Simulation summary

crystal	space group	system	functional	conduction-band effective mass [m0]
SnSi5	I-4m2	-	r²SCAN	0.28
Al<sub>3</sub>P<sub>2</sub>N	Cmc2<sub>1</sub>	-	GGA-PBEsol	0.35
Si<sub>7</sub>PH<sub>7</sub>	Pm	-	r2SCAN+rVV10	0.39
KO<sub>3</sub>Br	R3m	-	GLLB-SC	0.74
matlockite-type BaFI	-	-	GLLB-SC	0.45
cubic perovskite cesium germanium bromide	-	-	GGA-PBEsol	0.07
MoWS<sub>2</sub>Se<sub>2</sub>	P-6m2	(0001) in-plane biaxial strain of +1.5%, no out-of-plane cell relaxation	LDA	0.36
InAl<sub>2</sub>PAs<sub>2</sub>	I-4m2	-	LDA	0.11
2H-tin disulfide	P-3m1	ε<sub>biax</sub> = +1% in the (0001) plane	PBE+D3(BJ)	0.39
HfNbO8VZr	I-4, No. 82	-	r²SCAN	1.42
CaBr<sub>2</sub> (calcium bromide)	Pnnm	fixed CaCl<sub>2</sub> cell	GGA-PBEsol	0.70
SrZnSn<sub>2</sub>O<sub>6</sub>	R3	-	r²SCAN	0.36